crystal	symmetry	system	functional	result
Mg3Ni2Cu	Cmmm, No. 65	-	DFT (r2SCAN)	electric field gradient (EFG) Vzz at nickel nuclei -0.05 ×10²¹ V/m²; η of the EFG at Ni 0.35; absolute value of the nuclear quadrupole coupling constant of nickel 0.198 MHz; highest nuclear quadrupole resonance frequency of nickel 0.101 MHz; electric field gradient (EFG) Vzz at copper nuclei 1.64 ×10²¹ V/m²; η of the EFG at Cu 0.03
RbLuF4	Cmcm	-	hybrid DFT (HSE06)	computed bandgap energy 8.14 eV
TiV5Sn2	P-4m2, No. 115	-	DFT (r2SCAN)	V/N 16.2 Å³ per atom
HfPdIn	P31m	Sn substituting for In, 1 in 9	r²SCAN+SOC	electronic DOS in a window of about ±0.4 eV centered on the Fermi energy 0.447 states/eV per atom
CaPb2SnTe4	P4/mmm, No. 123	-	hybrid DFT (HSE06)	ΔEf -0.75 eV/atom
RbHgAsSe3	P21/m	-	r²SCAN+rVV10	computed min. direct gap 1.07 eV; bandgap calculated with spin–orbit coupling (SOC) 0.98 eV
CuAgAu2	P4/mmm, No. 123	-	DFT (r2SCAN)	magnetic moment 0.00 μB per atom
Ba2ErCl7	P21/c, No. 14	-	r²SCAN+rVV10	average partial charge on barium by Bader partitioning 1.63 e; average partial charge on erbium by Bader partitioning 2.14 e; average partial charge on chlorine by Bader partitioning -0.77 e
MgCd2S3(110) slab	Cmc21, No. 36	outermost layer Cd2S2, subsurface MgCdS2 and, on the other side, outermost layer MgCdS2, subsurface MgCdS2	DFT (r2SCAN)	γ_avg 0.49 J/m²; average tensile surface stress (τ11 + τ22)/2 0.1 N/m
Sr2IrPtIn4	Amm2, No. 38	-	DFT (r2SCAN)	ΔEf -0.66 eV/atom
Co3Pb2Al	I4/mmm	-	DFT (PBEsol)	ΔEf 0.28 eV/atom
YSc2Zr	R-3m, No. 166	-	DFT (r2SCAN)	ΔEf 0.11 eV/atom